Calculated properties

[PBEsol] VBiCs2O6 (Pnma), temperature: 300: κL in the highest-conductivity direction (BTE, PBEsol, 300 K) = 1.07 W m⁻¹ K⁻¹, directionally averaged isotopically pure lattice thermal conductivity κ_lat at room temperature from the Boltzmann transport equation with the PBEsol functional = 0.65 W m⁻¹ K⁻¹, proportion of heat-carrying phonon scattering caused by 4-phonon interactions at room temperature (Peierls-Boltzmann equation, DFT-PBEsol) = 20.4 %, phonon mean free path at 50% cumulative lattice thermal conductivity at room temperature (BTE, PBEsol) = 2.3 nm, lattice thermal conductivity along the a axis at room temperature from the Boltzmann transport equation with the PBEsol functional = 0.54 W m⁻¹ K⁻¹, κph,b (300 K, PBEsol BTE) = 1.07 W m⁻¹ K⁻¹